CdAl3Sb4 in I-42m by DFT-r2SCAN → rms Fermi velocity 4.48 10⁵ m/s, plasma frequency along the a axis 3.09 eV, plasma frequency for light polarized along b 3.09 eV, plasma energy along the c direction 2.78 eV
Nb<sub>4</sub>AlC<sub>3</sub> MAX phase by DFT-r2SCAN → rms Fermi velocity 4.11 10⁵ m/s, plasma frequency along the a axis 3.42 eV, plasma frequency for light polarized along b 3.42 eV, plasma energy along the c direction 2.28 eV